Computed values

Within r2SCAN+rVV10, Li3BO3 [P2/c] is found to have a ΔEf of -2.4 eV/atom. When BeO (P63mc) is measured, the formation enthalpy is -611 kJ/mol, or -3.17 eV/atom (298 K). Within r2SCAN, BeO [No. 58] is found to have a ΔEf of -3.0 eV/atom.